First-principles data

r2SCAN gives LaYC3 in I213 a ΔE_hull of 82 meV per atom, a cohesive energy of the solid of 6.49 eV/atom, a Fermi-level density of states of 0.32 per eV per atom, a γ_bare of 3.80 mJ/(mol K²) and a mass per unit volume of 5.62 g/cm^3.

r2SCAN predicts that orthorhombic RhTi₆N₄ in Cmcm, No. 63 has a ΔE_hull of 28 meV per atom, a cohesive energy of the solid of 6.40 eV/atom, a Fermi-level density of states of 0.50 per eV per atom, a γ_bare of 12.9 mJ/(mol K²) and a mass per unit volume of 5.99 g/cm^3.

r2SCAN+rVV10 predicts that monoclinic PdSiTe₄ in C2/m, No. 12 has a ΔE_hull of 34 meV per atom, a cohesive energy of the solid of 3.39 eV/atom, a Fermi-level density of states of 0.16 per eV per atom, a γ_bare of 2.22 mJ/(mol K²), a mass per unit volume of 6.82 g/cm^3 and a spin-orbit-corrected formation energy per atom of -0.180 eV/atom.

r2SCAN gives hexagonal LaPtAl in P6̄2m, No. 189 a ΔE_hull of 13 meV per atom, a cohesive energy of the solid of 5.51 eV/atom, a Fermi-level density of states of 0.65 per eV per atom, a γ_bare of 4.56 mJ/(mol K²), a mass per unit volume of 9.15 g/cm^3 and a spin-orbit-corrected formation energy per atom of -1.100 eV/atom.

r2SCAN gives YMg9Cu2 in I41/amd a ΔE_hull of 54 meV per atom, a cohesive energy of the solid of 2.31 eV/atom, a Fermi-level density of states of 0.36 per eV per atom, a γ_bare of 10.2 mJ/(mol K²) and a mass per unit volume of 2.87 g/cm^3.

r2SCAN predicts that hexagonal YCo₄Si in P6̄m2, No. 187 has a ΔE_hull of 84 meV per atom, a cohesive energy of the solid of 4.90 eV/atom, a Fermi-level density of states of 0.58 per eV per atom, a γ_bare of 8.22 mJ/(mol K²) and a mass per unit volume of 7.08 g/cm^3.

r2SCAN gives V5Fe6Ni in Immm a ΔE_hull of 100 meV per atom, a cohesive energy of the solid of 4.71 eV/atom, a Fermi-level density of states of 0.90 per eV per atom, a γ_bare of 25.4 mJ/(mol K²) and a mass per unit volume of 7.22 g/cm^3.

r2SCAN gives orthorhombic Mn₂Pd₃Pt in Cmmm, No. 65 a ΔE_hull of 27 meV per atom, a cohesive energy of the solid of 4.54 eV/atom, a Fermi-level density of states of 0.35 per eV per atom, a γ_bare of 4.98 mJ/(mol K²), a mass per unit volume of 11.61 g/cm^3 and a spin-orbit-corrected formation energy per atom of -0.459 eV/atom.

r2SCAN gives monoclinic ZrTi₂Pd₄As₄ in Pm, No. 6 a ΔE_hull of 2 meV per atom, a cohesive energy of the solid of 4.71 eV/atom, a Fermi-level density of states of 0.16 per eV per atom, a γ_bare of 4.1 mJ/(mol K²) and a mass per unit volume of 8.02 g/cm^3.

r2SCAN+rVV10 gives hexagonal CsUSe₂ in P6₃/mmc, No. 194 a ΔE_hull of 0.0 meV per atom, a cohesive energy of the solid of 4.67 eV/atom, a Fermi-level density of states of 0.10 per eV per atom, a γ_bare of 0.96 mJ/(mol K²), a mass per unit volume of 6.54 g/cm^3 and a spin-orbit-corrected formation energy per atom of -1.601 eV/atom.

r2SCAN predicts that triclinic Cu₄Au₃Zn₂ in P1̄, No. 2 has a ΔE_hull of 17 meV per atom, a cohesive energy of the solid of 3.31 eV/atom, a Fermi-level density of states of 0.27 per eV per atom, a γ_bare of 5.76 mJ/(mol K²), a mass per unit volume of 12.82 g/cm^3 and a spin-orbit-corrected formation energy per atom of -0.118 eV/atom.

r2SCAN predicts that Ti4CAs2N in P-3m1 has a ΔE_hull of 60 meV per atom, a cohesive energy of the solid of 5.83 eV/atom, a Fermi-level density of states of 0.50 per eV per atom, a γ_bare of 9.36 mJ/(mol K²) and a mass per unit volume of 5.85 g/cm^3.

r2SCAN predicts that tetragonal Mg₃CoPd₁₂ in P4/mmm, No. 123 has a ΔE_hull of 22 meV per atom, a cohesive energy of the solid of 4.03 eV/atom, a Fermi-level density of states of 0.94 per eV per atom, a γ_bare of 35.7 mJ/(mol K²) and a mass per unit volume of 9.78 g/cm^3.

r2SCAN gives rhombohedral Sc₃Pd₄In in R3̄m, No. 166 a ΔE_hull of 2 meV per atom, a cohesive energy of the solid of 4.75 eV/atom, a Fermi-level density of states of 0.50 per eV per atom, a γ_bare of 9.36 mJ/(mol K²) and a mass per unit volume of 7.94 g/cm^3.

r2SCAN gives monoclinic Cu₅Au₆Sb in P2/m, No. 10 a ΔE_hull of 72 meV per atom, a cohesive energy of the solid of 3.53 eV/atom, a Fermi-level density of states of 0.28 per eV per atom, a γ_bare of 7.8 mJ/(mol K²), a mass per unit volume of 14.29 g/cm^3 and a spin-orbit-corrected formation energy per atom of 0.012 eV/atom.

r2SCAN gives rhombohedral Zr₃Pd₂Zn₇ in R3̄m, No. 166 a ΔE_hull of 45 meV per atom, a cohesive energy of the solid of 3.38 eV/atom, a Fermi-level density of states of 0.54 per eV per atom, a γ_bare of 15.4 mJ/(mol K²) and a mass per unit volume of 8.07 g/cm^3.

r2SCAN gives Mn8Ge2B3 in Pmmn a ΔE_hull of 47 meV per atom, a cohesive energy of the solid of 4.27 eV/atom, a Fermi-level density of states of 0.32 per eV per atom, a γ_bare of 9.6 mJ/(mol K²) and a mass per unit volume of 6.83 g/cm^3.

r2SCAN predicts that tetragonal ScAu₂Sb in P4/mmm, No. 123 has a ΔE_hull of 129 meV per atom, a cohesive energy of the solid of 3.88 eV/atom, a Fermi-level density of states of 0.41 per eV per atom, a γ_bare of 3.88 mJ/(mol K²), a mass per unit volume of 11.71 g/cm^3 and a spin-orbit-corrected formation energy per atom of -0.525 eV/atom.

r2SCAN predicts that tetragonal Sc₂Au₂In in P4/mbm, No. 127 has a ΔE_hull of 0.0 meV per atom, a cohesive energy of the solid of 4.28 eV/atom, a Fermi-level density of states of 0.46 per eV per atom, a γ_bare of 5.35 mJ/(mol K²), a mass per unit volume of 9.83 g/cm^3 and a spin-orbit-corrected formation energy per atom of -0.853 eV/atom.

r2SCAN gives Au5Zn7 in C2/m a ΔE_hull of 43 meV per atom, a cohesive energy of the solid of 2.46 eV/atom, a Fermi-level density of states of 0.25 per eV per atom, a γ_bare of 7.2 mJ/(mol K²), a mass per unit volume of 12.07 g/cm^3 and a spin-orbit-corrected formation energy per atom of -0.183 eV/atom.

r2SCAN gives La3Ge3Si in Imm2 a ΔE_hull of 36 meV per atom, a cohesive energy of the solid of 4.85 eV/atom, a Fermi-level density of states of 0.50 per eV per atom, a γ_bare of 8.26 mJ/(mol K²) and a mass per unit volume of 6.24 g/cm^3.

r2SCAN predicts that hexagonal PuPdIn in P6₃/mmc, No. 194 has a ΔE_hull of 38 meV per atom, a cohesive energy of the solid of 3.90 eV/atom, a Fermi-level density of states of 0.82 per eV per atom, a γ_bare of 5.82 mJ/(mol K²), a mass per unit volume of 12.21 g/cm^3 and a spin-orbit-corrected formation energy per atom of -0.639 eV/atom.

r2SCAN predicts that rhombohedral YAu₄Sn₂ in R3̄m, No. 166 has a ΔE_hull of 91 meV per atom, a cohesive energy of the solid of 3.87 eV/atom, a Fermi-level density of states of 0.43 per eV per atom, a γ_bare of 7.07 mJ/(mol K²), a mass per unit volume of 11.99 g/cm^3 and a spin-orbit-corrected formation energy per atom of -0.395 eV/atom.

r2SCAN predicts that YbAu3 in Pmmn has a ΔE_hull of 0.0 meV per atom, a cohesive energy of the solid of 3.75 eV/atom, a Fermi-level density of states of 1.21 per eV per atom, a γ_bare of 11.40 mJ/(mol K²), a mass per unit volume of 16.16 g/cm^3 and a spin-orbit-corrected formation energy per atom of -0.692 eV/atom.

r2SCAN+rVV10 predicts that monoclinic K₂AgPa₂Se₆ in C2/c, No. 15 has a ΔE_hull of 43 meV per atom, a cohesive energy of the solid of 4.57 eV/atom, a Fermi-level density of states of 0.57 per eV per atom, a γ_bare of 14.9 mJ/(mol K²), a mass per unit volume of 5.35 g/cm^3 and a spin-orbit-corrected formation energy per atom of -1.403 eV/atom.

r2SCAN predicts that tetragonal Pd₆AuSn in P4/mmm, No. 123 has a ΔE_hull of 18 meV per atom, a cohesive energy of the solid of 4.19 eV/atom, a Fermi-level density of states of 0.69 per eV per atom, a γ_bare of 12.96 mJ/(mol K²), a mass per unit volume of 12.56 g/cm^3 and a spin-orbit-corrected formation energy per atom of -0.280 eV/atom.

r2SCAN predicts that monoclinic MnRu₂ in C2/m, No. 12 has a ΔE_hull of 26 meV per atom, a cohesive energy of the solid of 5.33 eV/atom, a Fermi-level density of states of 0.74 per eV per atom, a γ_bare of 5.22 mJ/(mol K²) and a mass per unit volume of 10.56 g/cm^3.

r2SCAN predicts that NiPd2Ge4 in R-3m has a ΔE_hull of 119 meV per atom, a cohesive energy of the solid of 4.25 eV/atom, a Fermi-level density of states of 0.35 per eV per atom, a γ_bare of 5.74 mJ/(mol K²) and a mass per unit volume of 8.13 g/cm^3.

r2SCAN predicts that Ca6Mg23 in Fm-3m has a ΔE_hull of 6 meV per atom, a cohesive energy of the solid of 1.86 eV/atom, a Fermi-level density of states of 0.56 per eV per atom, a γ_bare of 38.3 mJ/(mol K²) and a mass per unit volume of 1.72 g/cm^3.

r2SCAN gives rhombohedral CaMgAu₂ in R3̄m, No. 166 a ΔE_hull of 36 meV per atom, a cohesive energy of the solid of 3.36 eV/atom, a Fermi-level density of states of 0.43 per eV per atom, a γ_bare of 4.08 mJ/(mol K²), a mass per unit volume of 8.62 g/cm^3 and a spin-orbit-corrected formation energy per atom of -0.702 eV/atom.

r2SCAN predicts that Ni5Ir4Ga4 in I4/m has a ΔE_hull of 49 meV per atom, a cohesive energy of the solid of 5.11 eV/atom, a Fermi-level density of states of 0.61 per eV per atom, a γ_bare of 18.6 mJ/(mol K²), a mass per unit volume of 13.51 g/cm^3 and a spin-orbit-corrected formation energy per atom of -0.253 eV/atom.

r2SCAN predicts that Ti3NbSn2 in Cmmm has a ΔE_hull of 27 meV per atom, a cohesive energy of the solid of 4.85 eV/atom, a Fermi-level density of states of 0.60 per eV per atom, a γ_bare of 8.46 mJ/(mol K²), a mass per unit volume of 7.14 g/cm^3 and a spin-orbit-corrected formation energy per atom of -0.352 eV/atom.